| compound | space group | method | result |
|---|---|---|---|
| Ni<sub>2</sub>ScSnO<sub>6</sub> | R3, rhombohedral | r2SCAN+U | total DOS at the Fermi energy calculated with SOC 0.19 per eV per atom |
| Zr<sub>6</sub>FeSb<sub>2</sub> | P-62m, hexagonal | DFT-r2SCAN | total DOS at the Fermi energy calculated with SOC 0.64 per eV per atom |
| Np2Pd2In | P4/mbm | DFT-r2SCAN | total DOS at the Fermi energy calculated with SOC 0.61 per eV per atom |
| Sc<sub>3</sub>VPt<sub>12</sub> | P4/mmm, tetragonal | DFT-r2SCAN | total DOS at the Fermi energy calculated with SOC 0.66 per eV per atom; cohesive energy per atom with spin-orbit coupling (SOC) 5.85 eV per atom |
| SrPtIn | P-62m, hexagonal | DFT-r2SCAN | total DOS at the Fermi energy calculated with SOC 0.55 per eV per atom |
| ordered Sr<sub>0.25</sub>Ca<sub>0.75</sub>Pt | P4/mmm, tetragonal | DFT-r2SCAN | total DOS at the Fermi energy calculated with SOC 0.24 per eV per atom |
| Cu<sub>2</sub>CoTe<sub>3</sub> | C2/m, monoclinic | DFT-r2SCAN | total DOS at the Fermi energy calculated with SOC 0.38 per eV per atom |
| IrInGe | P4/nmm, tetragonal | DFT-r2SCAN | total DOS at the Fermi energy calculated with SOC 0.44 per eV per atom |
| Ba2RuIrGa6 | Fm-3m | DFT-r2SCAN | total DOS at the Fermi energy calculated with SOC 0.34 per eV per atom |
| K2HgZn3F12 | C2/m | DFT-r2SCAN | total DOS at the Fermi energy calculated with SOC 0.24 per eV per atom |
| Ba6Au2P | Pnnm | DFT-r2SCAN | total DOS at the Fermi energy calculated with SOC 0.86 per eV per atom |
| Ba<sub>4</sub>SrSn<sub>3</sub>O<sub>12</sub> | Im-3m, cubic | DFT-r2SCAN | total DOS at the Fermi energy calculated with SOC 0.53 per eV per atom |
| YSc<sub>2</sub>Pt<sub>9</sub> | P4/mmm, tetragonal | DFT-r2SCAN | total DOS at the Fermi energy calculated with SOC 0.74 per eV per atom; cohesive energy per atom with spin-orbit coupling (SOC) 5.92 eV per atom |
| Mg<sub>2</sub>IrAl | P6<sub>3</sub>/mmc, hexagonal | DFT-r2SCAN | total DOS at the Fermi energy calculated with SOC 0.50 per eV per atom; cohesive energy per atom with spin-orbit coupling (SOC) 3.91 eV per atom |
| PdPt5 | P4/mmm | DFT-r2SCAN | total DOS at the Fermi energy calculated with SOC 1.68 per eV per atom |
| CaLaTeSe | R3m, rhombohedral | r2SCAN+rVV10 | total DOS at the Fermi energy calculated with SOC 0.46 per eV per atom |
| Sr<sub>2</sub>CaPt<sub>2</sub> | P4/mbm, tetragonal | DFT-r2SCAN | total DOS at the Fermi energy calculated with SOC 0.22 per eV per atom |
| Fr<sub>2</sub>Cu<sub>3</sub>FeF<sub>12</sub> | C2/m, monoclinic | r2SCAN+U | total DOS at the Fermi energy calculated with SOC 0.10 per eV per atom |
| TaZn3 | Pm-3m | DFT-r2SCAN | total DOS at the Fermi energy calculated with SOC 0.29 per eV per atom; cohesive energy per atom with spin-orbit coupling (SOC) 3.09 eV per atom |
| Ag2HfIn | Fm-3m | DFT-r2SCAN | total DOS at the Fermi energy calculated with SOC 0.34 per eV per atom |
| Y<sub>6</sub>Zn<sub>2</sub>Bi | Immm, orthorhombic | DFT-r2SCAN | total DOS at the Fermi energy calculated with SOC 0.62 per eV per atom |
| MoIr3Al2 | P4/mmm | DFT-r2SCAN | total DOS at the Fermi energy calculated with SOC 0.19 per eV per atom |
| V<sub>3</sub>W<sub>2</sub>Mo | Cmmm, orthorhombic | DFT-r2SCAN | total DOS at the Fermi energy calculated with SOC 0.91 per eV per atom |
| Ca<sub>2</sub>Y<sub>3</sub>Pt<sub>4</sub> | P2<sub>1</sub>/c, monoclinic | DFT-r2SCAN | total DOS at the Fermi energy calculated with SOC 0.54 per eV per atom; cohesive energy per atom with spin-orbit coupling (SOC) 5.22 eV per atom |